Calculated properties

Formula; Symmetry; Theory; Result
LaAuGe; P63mc; SevenNet-0 (machine-learned potential); "unit cell volume 146.1 Å³; number of atoms in the cell 6; volume per atom 24.36 Å³"
tetragonal AgMg5; I4/mcm, tetragonal; PBEsol; unit cell volume (Z = 4) 533.5 Å³
rhombohedral ScIn2AlO6; R3, rhombohedral; PBE; "unit cell volume (hexagonal axes) 353.6 Å³; number of formula units Z 3; volume per atom 11.79 Å³"
SiSn; P-6m2; r²SCAN; "unit cell volume 108.5 Å³; number of formula units Z 2; volume per atom 27.12 Å³"
monoclinic Co2GeAs3; Pm, monoclinic; r²SCAN; "unit cell volume 91.20 Å³; number of atoms in the cell 6"
NaCl-type indium monoselenide; -; r2SCAN+SOC; unit cell volume (8 atoms) 201.5 Å³
trigonal PbGaSnH; P3m1, trigonal; r²SCAN; "unit cell volume 85.80 Å³; number of atoms in the cell 4"
hexagonal MoReS4; P-6m2, hexagonal; PBE+D3(BJ); "unit cell volume 102.1 Å³; number of formula units Z 1; volume per atom 17.01 Å³"